compound & symmetry & theory & result \\
\hline
monoclinic magnesium gallium oxide (Mg$_2$Ga$_2$O$_5$) & P2$_1$/m, #11 & r2SCAN & cell volume V (72 atoms) 722.2 Å³ \\
trigonal Pt$_2$ZrS$_2$Te$_4$ & P3m1, #156 & optB88-vdW & cell volume V (Z = 1) 229.5 Å³ \\
orthorhombic BeK$_2$SiS$_4$ & Fddd, #70 & r2SCAN & cell volume V (Z = 8) 1560 Å³ \\
monoclinic In-Sn-Bi compound In$_{16}$Sn$_{12}$Bi & Cm, #8 & r2SCAN & cell volume V 1666 Å³; number of atoms in the cell 58; volume per atom 28.73 Å³ \\
InNiO3 & P63/mmc & MACE-MPA-0 (machine-learned potential) & cell volume V 117.8 Å³; number of atoms in the cell 10 \\
orthorhombic Mg$_4$As$_2$N & Fmmm, #69 & PBEsol & cell volume V (28 atoms) 469.7 Å³ \\
Sn2CGe & R3m & PET-MAD-S 1.6 (machine-learned potential) & cell volume V (hexagonal axes, Z = 3) 262.7 Å³ \\
hexagonal tantalum tungsten nitride (Ta$_2$WN$_3$) & P-62c, #190 & HSE03+SOC & cell volume V (Z = 2) 133.1 Å³ \\
orthorhombic lithium lanthanum telluride (LiLaTe$_2$) & Pmmn, #59 & r2SCAN+rVV10 & cell volume V (8 atoms) 247.6 Å³; volume per atom 30.95 Å³ \\
monoclinic TiSSe & Cc, #9 & PBEsol & cell volume V (12 atoms) 305.2 Å³ \\
HfSiO4 & I41/amd & r2SCAN & cell volume V (Z = 4) 258.7 Å³ \\
orthorhombic Ta-Nb-Ni compound TaNbNi$_6$ & Pmm2, #25 & SevenNet-l3i5 (machine-learned potential) & cell volume V 98.86 Å³; number of formula units Z 1 \\
AlSbO2Se2 & Cmmm & PET-OMat-S (machine-learned potential) & cell volume V (Z = 2) 210.4 Å³ \\
HfSnS2Se2 & P2/m & PBE+D3(BJ) & cell volume V (Z = 1) 141.3 Å³ \\
hexagonal aluminium antimonide & P6$_3$/mmc, #194 & TM & cell volume V (4 atoms) 90.41 Å³ \\
NiMn(OH)2Cl2 & P3m1 & r2SCAN+U+rVV10 & cell volume V 102.2 Å³; number of atoms in the cell 8; volume per atom 12.77 Å³ \\